First-principles data

ordered TaAs$_{0.4}$P$_{0.6}$ (#187) | DFT-PBEsol | volume of the unit cell (10 atoms) 160.6 Å³ | volume per atom 16.06 Å³
Zr$_{2}$Ir$_{5}$AlB$_{2}$ (#127) | DFT (r2SCAN) | unit-cell volume 274.2 Å³ | number of formula units Z 2 | volume per atom 13.71 Å³
Cs$_{2}$MgF$_{4}$ (#62) | DFT (r2SCAN) | unit cell volume (28 atoms) 611.0 Å³ | volume per atom 21.82 Å³
CaLaS2 (P4/mmm) | DFT (r2SCAN) | volume of the conventional unit cell 98.00 Å³ | number of formula units Z 1
MgAlH$_{4}$(BH$_{4}$) (#3) | r2SCAN+rVV10 | volume of the conventional unit cell 98.12 Å³ | number of atoms in the cell 11
CdGeP2 (Cm) | DFT-PBEsol | cell volume V (Z = 2) 182.0 Å³
Sr2Ir2Al7Cd (P2/m) | DFT (r2SCAN) | unit-cell volume (Z = 1) 247.2 Å³ | volume per atom 20.60 Å³
antiferroelectric KCN | vdW-DF2 | cell volume V 137.7 Å³ | number of formula units Z 2 | volume per atom 22.95 Å³